DFT results

## Ir2Sb2TaY (space group Pmn21, No. 31)
DFT-PBEsol results
cell volume: 251.9 Å³
number of formula units Z: 2
volume per atom: 20.99 Å³